## K2CeAu2Se4 (C2/m, no. 12)
r²SCAN+rVV10 results
d_NN(Au–Se): 2.58 Å
d_NN(Ce–Se): 2.88 Å
d_NN(K–Se): 3.28 Å

## C13H13BrN2O3 (P-1)
r²SCAN+rVV10 results
d_NN(H–N): 1.02 Å
d_NN(C–H): 1.08 Å
d_NN(C–O): 1.22 Å
d_NN(C–N): 1.33 Å
d_NN(C–C): 1.39 Å
d_NN(C–Br): 1.91 Å

## SrAg2SiSeS3 (P1, no. 1)
r²SCAN results
d_NN(Si–S): 2.13 Å
d_NN(Si–Se): 2.29 Å
d_NN(Ag–S): 2.48 Å
d_NN(Sr–S): 3.15 Å

## Ti4Zn3 (P6/mmm, no. 191)
r²SCAN results
d_NN(Ti–Ti): 2.29 Å
d_NN(Zn–Zn): 2.52 Å
d_NN(Ti–Zn): 2.84 Å

## Sr4Au9Ga13 (P-6m2, no. 187)
r²SCAN results
d_NN(Au–Ga): 2.54 Å
d_NN(Sr–Au): 3.26 Å

## anti-CdI2-type dititanium oxide
r²SCAN results
d_NN(Ti–O): 2.14 Å

## Ir2ZnSn (I4/mmm, no. 139)
r²SCAN results
d_NN(Ir–Sn): 2.72 Å
d_NN(Ir–Zn): 2.72 Å

## C10H10F2N2O4 (P21)
r²SCAN+rVV10 results
d_NN(H–O): 0.97 Å
d_NN(H–N): 1.03 Å
d_NN(C–H): 1.08 Å
d_NN(C–O): 1.23 Å
d_NN(C–F): 1.35 Å
d_NN(C–N): 1.37 Å

## Pd2AgBi2 (Immm, no. 71)
r²SCAN results
d_NN(Pd–Ag): 2.71 Å
d_NN(Pd–Bi): 2.96 Å

## BaLa2Mg9 (R-3m, no. 166)
r²SCAN results
d_NN(Mg–Mg): 3.11 Å
d_NN(La–Mg): 3.57 Å
d_NN(Ba–Mg): 3.61 Å

## TiNb5C4 (C2/m, no. 12)
r²SCAN results
d_NN(Nb–C): 2.15 Å
d_NN(Ti–C): 2.19 Å

## CaLaO(BO3) (Pnma)
r²SCAN results
d_NN(B–O): 1.39 Å
d_NN(Ca–O): 2.21 Å
d_NN(La–O): 2.32 Å